Simulation summary

RhNi2Te3 [No. 11] / r2SCAN+rVV10 / number of electrons in occupied 3d states per Ni atom: 8.9 / centre of gravity of the occupied Ni 3d states with respect to the Fermi energy: -2.17 eV / number of electrons in occupied 4d states per Rh atom: 8.3 / centre of gravity of the occupied Rh 4d states with respect to the Fermi energy: -2.86 eV / number of electrons in occupied 5s states per Te atom: 1.8 / centre of gravity of the occupied Te 5s states with respect to the Fermi energy: -11.99 eV
In9Zn4Sc11 [No. 65] / r2SCAN meta-GGA / number of electrons in occupied 5p states per In atom: 2.6 / centre of gravity of the occupied In 5p states with respect to the Fermi energy: -2.68 eV
SnIrRhZr [No. 216] / r2SCAN meta-GGA / number of electrons in occupied 5s states per Sn atom: 1.3 / centre of gravity of the occupied Sn 5s states with respect to the Fermi energy: -9.20 eV / number of electrons in occupied 5p states per Sn atom: 2.8 / centre of gravity of the occupied Sn 5p states with respect to the Fermi energy: -4.66 eV
AgPt4Y2Ge3 [No. 115] / r2SCAN meta-GGA / number of electrons in occupied 4d states per Y atom: 2.0 / centre of gravity of the occupied Y 4d states with respect to the Fermi energy: -3.00 eV / number of electrons in occupied 5d states per Pt atom: 9.0 / centre of gravity of the occupied Pt 5d states with respect to the Fermi energy: -3.99 eV / number of electrons in occupied 4d states per Ag atom: 9.8 / centre of gravity of the occupied Ag 4d states with respect to the Fermi energy: -5.02 eV
Sb7O5F11 [No. 5] / r2SCAN meta-GGA / number of electrons in occupied 5s states per Sb atom: 1.6 / centre of gravity of the occupied Sb 5s states with respect to the top of the valence band: -5.32 eV / number of electrons in occupied 5p states per Sb atom: 1.3 / centre of gravity of the occupied Sb 5p states with respect to the top of the valence band: -3.32 eV / number of electrons in occupied 2p states per O atom: 5.0 / centre of gravity of the occupied O 2p states with respect to the top of the valence band: -2.80 eV
C2H10GaN [No. 15] / r2SCAN+rVV10 / number of electrons in occupied 2p states per N atom: 3.6 / centre of gravity of the occupied N 2p states with respect to the top of the valence band: -4.76 eV / number of electrons in occupied 1s states per H atom: 0.8 / centre of gravity of the occupied H 1s states with respect to the top of the valence band: -3.37 eV / number of electrons in occupied 4s states per Ga atom: 0.9 / centre of gravity of the occupied Ga 4s states with respect to the top of the valence band: -4.96 eV
AlZn3Hf4 [No. 25] / r2SCAN meta-GGA / number of electrons in occupied 5d states per Hf atom: 3.3 / centre of gravity of the occupied Hf 5d states with respect to the Fermi energy: -1.65 eV / number of electrons in occupied 3d states per Zn atom: 9.9 / centre of gravity of the occupied Zn 3d states with respect to the Fermi energy: -7.30 eV / number of electrons in occupied 3p states per Al atom: 2.7 / centre of gravity of the occupied Al 3p states with respect to the Fermi energy: -2.68 eV
Mo2NbTa2Ti4 [No. 2] / r2SCAN meta-GGA / number of electrons in occupied 3d states per Ti atom: 2.8 / centre of gravity of the occupied Ti 3d states with respect to the Fermi energy: -1.33 eV / number of electrons in occupied 5d states per Ta atom: 4.0 / centre of gravity of the occupied Ta 5d states with respect to the Fermi energy: -1.88 eV / number of electrons in occupied 4d states per Nb atom: 4.4 / centre of gravity of the occupied Nb 4d states with respect to the Fermi energy: -1.63 eV
V13Pd3 [Amm2] / r2SCAN meta-GGA / number of electrons in occupied 3d states per V atom: 4.0 / centre of gravity of the occupied V 3d states with respect to the Fermi energy: -1.60 eV / number of electrons in occupied 4d states per Pd atom: 9.1 / centre of gravity of the occupied Pd 4d states with respect to the Fermi energy: -4.18 eV
SnZnSc [No. 194] / r2SCAN meta-GGA / number of electrons in occupied 5p states per Sn atom: 3.6 / centre of gravity of the occupied Sn 5p states with respect to the Fermi energy: -2.94 eV
Cu3SeS2 [No. 63] / r2SCAN meta-GGA / number of electrons in occupied 3d states per Cu atom: 9.7 / centre of gravity of the occupied Cu 3d states with respect to the Fermi energy: -2.29 eV / number of electrons in occupied 4p states per Se atom: 4.9 / centre of gravity of the occupied Se 4p states with respect to the Fermi energy: -3.88 eV / number of electrons in occupied 3p states per S atom: 4.5 / centre of gravity of the occupied S 3p states with respect to the Fermi energy: -4.52 eV
Fr2LiGdI6 [Fm-3m] / r2SCAN+rVV10 / number of electrons in occupied 5d states per Gd atom: 1.9 / number of electrons in occupied 4f states per Gd atom: 7.1 / centre of gravity of the occupied Gd 4f states with respect to the top of the valence band: -4.54 eV / number of electrons in occupied 5p states per I atom: 5.5 / centre of gravity of the occupied I 5p states with respect to the top of the valence band: -1.28 eV
InZnPtRh [No. 47] / r2SCAN meta-GGA / number of electrons in occupied 4d states per Rh atom: 8.6 / centre of gravity of the occupied Rh 4d states with respect to the Fermi energy: -2.26 eV / number of electrons in occupied 5d states per Pt atom: 9.2 / centre of gravity of the occupied Pt 5d states with respect to the Fermi energy: -3.41 eV / number of electrons in occupied 3d states per Zn atom: 10 / centre of gravity of the occupied Zn 3d states with respect to the Fermi energy: -7.36 eV
Zr3Ir2PdZn3 [P-62m] / r2SCAN meta-GGA / number of electrons in occupied 3d states per Zn atom: 9.9 / centre of gravity of the occupied Zn 3d states with respect to the Fermi energy: -7.29 eV
PtCoLa2N [No. 123] / r2SCAN meta-GGA / number of electrons in occupied 5d states per La atom: 2.0 / centre of gravity of the occupied La 5d states with respect to the Fermi energy: -2.71 eV / number of electrons in occupied 4f states per La atom: 0.2 / centre of gravity of the occupied La 4f states with respect to the Fermi energy: -2.28 eV / number of electrons in occupied 3d states per Co atom: 7.6 / centre of gravity of the occupied Co 3d states with respect to the Fermi energy: -2.15 eV
Sn4Ir4La3 [No. 217] / r2SCAN meta-GGA / number of electrons in occupied 5s states per Sn atom: 1.4 / centre of gravity of the occupied Sn 5s states with respect to the Fermi energy: -8.53 eV / number of electrons in occupied 5p states per Sn atom: 2.7 / centre of gravity of the occupied Sn 5p states with respect to the Fermi energy: -3.67 eV